Compound  Space group  Functional  Remark  Result
Ag1 Li2 Sn1  Fm-3m  DFT (r2SCAN)  -  wavelength at the reflectance minimum 570 nm; reflectivity at the dip 46 %
As1 K2 Tl1  Pbcm  r2SCAN+rVV10  -  reflectance at 450 nm 36 %; reflectance at 550 nm 36 %; reflectance at 633 nm 32 %; reflectance at 650 nm 32 %
Ba3SrSn2  Ibam  DFT (r2SCAN)  -  a-axis hole effective mass 0.29 m0; hole effective mass along the c axis 0.32 m0; b-axis hole effective mass 1.1 m0
Br10 Cu3 Rb4  I4/mmm  r2SCAN+rVV10  has imaginary modes; without LO-TO splitting  highest Γ-point phonon frequency 174 1/cm